Computed values

compound; symmetry; theory; result
Cr3C2 (chrome carbide); Cmcm, No. 63; SevenNet-l3i5 (machine-learned potential); cell volume (20 atoms) 179.4 Å³
Mg2Cr3SbS8; R-3m; r²SCAN; conventional cell volume (hexagonal axes, Z = 3) 845.0 Å³